CdSbS2Br in C2/m, no. 12; DFT (PBEsol); volume of the conventional unit cell (20 atoms): 477.5 Å³
vacancy-ordered double perovskite Cs2TiCl6; r²SCAN+rVV10; volume of the conventional unit cell: 1045 Å³; number of formula units Z: 4
Rb2FeO3 in Ama2, no. 40; r²SCAN+U; volume of the conventional unit cell (Z = 4): 458.2 Å³; volume per atom: 19.09 Å³
TiSn2Se6 in C2/m, no. 12; rVV10; volume of the conventional unit cell (18 atoms): 462.4 Å³; volume per atom: 25.69 Å³
Ga4AlP5 in Imm2; DFT (PBE); volume of the conventional unit cell (20 atoms): 417.1 Å³
AgHS in Aem2, no. 39; PET-OMat-S+D3(BJ) (machine-learned potential) (remark: doubtful: it relaxed to a cell whose proportions differ from the given one's by over 8%); volume of the conventional unit cell (Z = 4): 214.7 Å³; volume per atom: 17.89 Å³
CdMnCr4Se8 in F-43m, no. 216; r2SCAN meta-GGA; volume of the conventional unit cell: 1238 Å³; number of atoms in the cell: 56
K5CuI4 in I4/mmm, no. 139; r²SCAN+rVV10; volume of the conventional unit cell: 842.8 Å³; number of atoms in the cell: 20; volume per atom: 42.14 Å³
WCu3 in Immm, no. 71; r2SCAN meta-GGA; volume of the conventional unit cell: 100.4 Å³; number of formula units Z: 2; volume per atom: 12.55 Å³
RbNb3Se3 in P21/m; r2SCAN meta-GGA; volume of the conventional unit cell: 367.1 Å³; number of atoms in the cell: 14; volume per atom: 26.22 Å³
AlSb in Cmcm, no. 63; revTPSS; volume of the conventional unit cell (Z = 4): 182.2 Å³; volume per atom: 22.78 Å³
Cd2STe in P-4m2, no. 115; rev-vdW-DF2; volume of the conventional unit cell: 120.6 Å³; number of formula units Z: 1
V6Cr5Ga in Immm, no. 71; r2SCAN meta-GGA; volume of the conventional unit cell: 297.9 Å³; number of formula units Z: 2
MgMnF5 in P-1, no. 2; r²SCAN+U; volume of the conventional unit cell: 173.9 Å³; number of atoms in the cell: 14
HfNi2Ga in Fm-3m; DFT (PBEsol); volume of the conventional unit cell: 216.3 Å³; number of atoms in the cell: 16
rhombohedral perovskite CsGeBr3; AM05; volume of the conventional unit cell (hexagonal axes, Z = 3): 548.1 Å³; volume per atom: 36.54 Å³